Simulation summary

YAuAl4Ge2 (R-3m) | DFT-r2SCAN | worst-axis ρ_0λ: 102 ×10⁻¹⁶ Ω m²
AgB2O4 (I-42d) | DFT-r2SCAN | magnetisation μ_0M: 0.11 T
ordered In0.75Ga0.25As0.75Sb0.25 (R3m) | PET-OMat-S (machine-learned potential) | lowest q = 0 optical phonon frequency ν_opt (minus sign if imaginary): 33.62 cm-1 | Tr(κ_L)/3 at 300 K: 14.63 W/m·K | lattice thermal conductivity perpendicular to the c axis at 300 K: 15.45 W/m·K | lattice contribution to the c-axis thermal conductivity at 300 K: 12.98 W/m·K | average lattice thermal conductivity of the isotopically pure crystal at 300 K: 14.69 W/m·K
K2EuTa5O15 (Pbam) | DFT-r2SCAN | effective hole mass along the crystallographic c axis: 2.4 m0 | hole mass along the a-axis: 4.7 m0 | hole effective mass along [010]: 43 m0
In2CrF6 (P-1) | r2SCAN+U | RMS atomic displacement (In, a axis, 298 K): 0.107 Å | u_rms(In) along b at 298 K: 0.111 Å | root mean square atomic displacement (In, ∥ c, 298 K): 0.112 Å | RMS atomic displacement (Cr, a axis, 298 K): 0.110 Å | u_rms(Cr) along b at 298 K: 0.112 Å | root mean square atomic displacement (Cr, ∥ c, 298 K): 0.093 Å
Mg3Hf2ZrN6 (C2/m), at 600 K | DFT-r2SCAN | frequency at which the normalised accumulated lattice thermal conductivity reaches 50%: 74 cm-1 | frequency at which the normalised accumulated lattice thermal conductivity reaches 90%: 297 cm-1
HfWGe2Si2 (P4mm) | DFT-r2SCAN | (ρλ)_c: 29.27 10⁻¹⁶ Ω m²
Ta3Au2 (I4/mmm) | DFT-HSE06 | formation energy from the elements: -0.18 eV/atom
MgIrAgAl (F-43m) | DFT-HSE06 | formation energy from the elements: -0.45 eV/atom
NbTi2Si2C5 (P3m1) | DFT-PBEsol | elastic stiffness constant C33: 303.1 GPa | elastic stiffness constant C44: 41.11 GPa | Poisson's ratio ν_H in the Hill approximation: 0.338 | longitudinal sound speed in the polycrystalline material: 8.168 km s⁻¹ | transverse elastic wave velocity in the polycrystal: 4.039 km s⁻¹ | Debye temperature from elastic wave velocities: 588.7 K
LaInGeS4 (P21) | r2SCAN + spin-orbit coupling | undoped electrical conductivity over relaxation time at 900 K: 0.00019 ×10¹⁸ per Ω m s
SrGeSSe (P4/mmm) | DFT-PBEsol | volume: 24.8 Å³/atom
Ba8EuB6N12 (Pm-3m) | DFT-r2SCAN | convex hull distance ΔE_hull: 0.0 meV per atom | E_coh: 5.42 eV/atom | density ρ: 4.89 g/cm^3
NaBaCoH6 (F-43m) | DFT-r2SCAN | volume: 12.0 Å³/atom
SrCrSn2F8 (Pmmm) | r2SCAN+U | convex hull distance ΔE_hull: 163 meV per atom | density ρ: 4.76 g/cm^3 | formation energy with SOC: -2.827 eV/atom
Tl2CuPdCl6 (I4/mmm) | DFT-r2SCAN | magnetization M: 0.06 μB/atom